- VScF6 [Fm-3m]: vdW-DF-cx density of electronic states g(E) within roughly 0.4 eV on either side of the Fermi level 0.490 states/eV per atom, spin polarisation of the electronic states near the Fermi level 100 %, highest spin magnetic moment among all atomic sites 1.804 μB
- SnSi6C4Ge3 [Cm]: r²SCAN density of electronic states g(E) within roughly 0.4 eV on either side of the Fermi level 0.131 states/eV per atom